When Ir3TiLa2Si4 (space group P-4m2) is calculated with DFT-r2SCAN, the average Bader volume of La is 19.9 Å^3, the average Bader volume of Ti is 11.2 Å^3, the average Bader volume of Ir is 24.5 Å^3 and the average Bader volume of Si is 14.3 Å^3.
We ran DFT-r2SCAN on AlCo2Mg2 (space group Immm) and found that its C44 is 15.7 GPa, its C55 is 36.5 GPa and its C66 is 45.2 GPa.
When Ga3Zr (space group I4/mmm) is calculated with DFT-r2SCAN, the ΔEf is -0.51 eV per atom.
We ran DFT-r2SCAN on VTiSe3 (space group R-3) and found that its Néel temperature is 216 K, its mean-field transition temperature TMF is 361 K, its TCW is -277 K, its magnon energy bandwidth is 71 meV, its maximum magnon velocity is 25 km s⁻¹ and its minimum spin-wave velocity is 17 km s⁻¹.
When CuAg5F8 (space group Cm) is calculated with r2SCAN+U, the calculated smallest direct gap is 0.61 eV.
When a randomly mixed alloy of SrMo0.75Fe0.25O3 (space group P4/mmm) is calculated with r2SCAN+U, the ΔEf is -2.59 eV per atom.
We ran DFT-r2SCAN on U2PaLiS4 (space group P2/m) and found that its ΔEf is -1.74 eV per atom.
When a P_{Si} center in zircon-type HfSiO4 is calculated with DFT-HSE06 (remark: some electrons of P_Si(-5) may be the host's own; P_Si(-5) may not be converged; shallow levels aren't counted), the lowest stable q is -5 e.